Q: What does r2SCAN give for TbRhSn (space group P-62m)?
A: The bulk modulus is 117 GPa.

Task: estimate the r2SCAN result for Al2Ga2As3Sb (space group Amm2, no. 38).
Answer: lowest optical phonon at the zone centre (negative if imaginary) 52.48 cm⁻¹, mean lattice thermal conductivity at 300 K 29.49 W/(m K) and mean lattice thermal conductivity at 300 K with a single isotope of each element 30.05 W/(m K)

Task: estimate the r2SCAN result for Cs3ScSe3 (space group P21/c).
Answer: volume 41.0 Å³/atom

Task: estimate the SevenNet-l3i5 (machine-learned potential) result for Sn7C (space group Pm) (+5.4% shear strain between [001] and [010]).
Answer: lowest optical phonon at the zone centre (negative if imaginary) 29.58 cm⁻¹